Compound & Space group & Functional & Result \\
\hline
Na(NH3)BH4 & Cc & r2SCAN & cell volume (40 atoms) 388.0 Å³ \\
monoclinic PtSi2As4 & P2/m, no. 10 & r2SCAN+rVV10 & cell volume (Z = 2) 297.6 Å³ \\
Ag2In2SeS3 & Pm & PBEsol & cell volume 199.3 Å³; number of atoms in the cell 8 \\
tetragonal Li2FeNiO4 & I-4m2, no. 119 & LDA & cell volume 123.5 Å³; number of formula units Z 2 \\
C20H10N4Se2 & P-1 & rVV10 & cell volume 395.4 Å³; number of formula units Z 1 \\
Nb4S5Se3 & Cm & r2SCAN+D3(BJ) & cell volume 496.1 Å³; number of formula units Z 2 \\
ZrTeS4 & P2/m & r2SCAN+D3(BJ) & cell volume (Z = 1) 142.6 Å³ \\
Pt & I4/mmm & GFN1-xTB (tight binding) & cell volume 34.72 Å³; number of atoms in the cell 2 \\